## Sn5Se4 (space group P21/c), (10-1) surface plane, terminated by Se over Sn, Sn and Sn, from the bulk band edges
r²SCAN+rVV10 results
surface EA: 4.6 eV

## Cu2ZnGeTeS3 (space group Cm), (010) surface plane, terminated by ZnGeTeS over Cu, from the bulk band edges
HSE results
surface EA: 4.6 eV

## CaCl2 (space group P42/mnm), (101) surface plane, 13.9 Å thick film
HSEsol results
surface EA: 1.9 eV

## SrAl4O7 (space group Pmn21), (210) surface, ending in O over Al, from the bulk band edges
HSE results
surface EA: 4.2 eV

## Ba5P4 (space group Pnma), (001) surface plane, terminated by 2 Ba over 2 Ba and P, from the bulk band edges
HSE results
surface EA: 0.6 eV

## Gd2Ge2O7 (space group C2/m), (110) surface plane, 11.1 Å thick film
HSE results
surface EA: 2.2 eV

## Sr2ScO3F (space group P4/nmm), (001) surface plane, terminated by F over Sr, from the bulk band edges
r²SCAN results
surface EA: -0.1 eV

## La3MnFeS7 (space group P63), (10-10) surface plane, terminated by half a layer of Mn over S, from the bulk band edges
r²SCAN results
surface EA: 3.6 eV

## MgHg4S5 (space group I-4m2), (100) surface, ending in MgHg4S5 over MgHg4S5, from the bulk band edges
r²SCAN+rVV10 results
surface EA: 5.6 eV

## Mg2SnSe4 (space group Pnma), (100) surface, ending in Mg over 2 Se, from the bulk band edges
r²SCAN+rVV10 results
surface EA: 4.9 eV

## In5P3Sb2 (space group C2), (100) surface, 14.5 Å film
GGA-PBEsol results
surface EA: 3.6 eV

## Ba2NH (space group P-3m1), (11-20) surface plane, 3.9 Å thick film
WC results
surface EA: 0.9 eV

## Y2CoCrO6 (space group P21/c), (010) surface plane, terminated by 2 O over Y, from the bulk band edges
r²SCAN+U results
surface EA: 3.8 eV

## BaMg2Ti2O7 (space group Imm2), (010) surface plane, terminated by half a layer of BaO over TiO2, from the bulk band edges
HSE results
surface EA: 1.4 eV

## K2Mn3S4 (space group P2/c), (100) surface plane, terminated by half a layer of K over 2 S, from the bulk band edges
r²SCAN results
surface EA: 0.2 eV

## BiMnS2Cl (space group Pnma), (001) surface plane, terminated by Bi over SCl, from the bulk band edges
r²SCAN results
surface EA: 2.7 eV